First-principles data

We ran TASK on ordered Cs2Si0.5Ge0.5S3 [Cm] (remark: doubtful) and found that its electron band mass is 3.20 m_0.
When RbPuI4 [C2/m] is calculated with r²SCAN+rVV10, the electron band mass is 7.30 m_0.
When In2SnS5 [P1] is calculated with TM, the electron band mass is 0.30 m_0.
We ran r²SCAN+rVV10 on Cs3Nb2I9 [P63/mmc] and found that its electron band mass is 22.00 m_0.